Simulation summary

1. MnO2 [Pa-3, no. 205]: derived from harmonic phonons (r²SCAN+U, with PBEsol+U's Born charges) CV/V (r2SCAN+U, harmonic, T = 298 K) 3.35 MJ/(m³·K)